Calculated properties

According to r²SCAN+rVV10, a (110) slab of Ge2SeS (Pmc2_1, orthorhombic) (SeS-terminated, with Ge beneath, from the bulk band edges) has a surface electron affinity of 4.2 eV.

At the r2SCAN level, a (110) slab of Fr2NiCl6 (Fm-3m, cubic) (10.9 Å thick film) shows a surface electron affinity of 6.1 eV.

At the HSE06 level, a (13-40) slab of Tl3PO4 (P6_3, hexagonal) (terminated by a half-occupied layer of Tl2O2, with 2 Tl, PO, 2 O, a half-occupied layer of Tl2O2 and 2 Tl beneath, from the bulk band edges) shows a surface electron affinity of 2.0 eV.

At the HSE06 level, a (012) slab of SbAsSe3 (P2_1/m, monoclinic) (Se-terminated, with Se and Sb beneath, from the bulk band edges) shows a surface electron affinity of 4.8 eV.

At the HSE06 level, a (001) slab of Ba2MoO5 (P1, triclinic) (O-terminated, with MoO beneath, from the bulk band edges) shows a surface electron affinity of 3.1 eV.

At the r2SCAN level, a (010) slab of HfMnO4 (P2/c, monoclinic) (15.4 Å thick film) (remark: not the ground state) shows a surface electron affinity of 6.2 eV.

At the HSE06 level, the (001) surface of NaAu(CN3S2)2·3H2O (P-1) (ending in H over O, from the bulk band edges) shows a surface electron affinity of 2.5 eV.

According to HSE06, a (100) slab of HgZnSeTe (Pmn2_1, orthorhombic) (8.5 Å thick film) has a surface electron affinity of 3.9 eV.

According to r²SCAN+rVV10, a (100) slab of AgGaGeSe4 (I-4, tetragonal) (terminated by a half-occupied layer of Se, with a half-occupied layer of Se and AgGaGe beneath, from the bulk band edges) has a surface electron affinity of 4.8 eV.

At the HSE06 level, a (100) slab of KTlO (C2/m, monoclinic) (K-terminated, with Tl beneath, from the bulk band edges) shows a surface electron affinity of 2.0 eV.

According to HSE06, a (21-30) slab of zincite (ZnO) (ZnO-terminated, with ZnO beneath, from the bulk band edges) has a surface electron affinity of 4.5 eV. Experiment gives ZnO (P63mc) a surface electron affinity of 4.3 eV (n-type).

According to r2SCAN, a (112) slab of AgAuF4 (I4/mcm, tetragonal) (F-terminated, with 2 F beneath, from the bulk band edges) has a surface electron affinity of 6.2 eV.